La5P4S in I4/mmm
functional: r2SCAN+rVV10
occupied S 3p band centre relative to EF: -4.32 eV

La4BiAsTe2 in P2/m
functional: r2SCAN+rVV10
occupied Bi 6p band centre relative to EF: -2.30 eV
electron occupation of the 4s subshell per arsenic atom: 1.5
occupied As 4s band centre relative to EF: -10.60 eV
electron occupation of the 4p subshell per arsenic atom: 3.8
occupied As 4p band centre relative to EF: -2.63 eV
electron occupation of the 5s subshell per tellurium atom: 1.6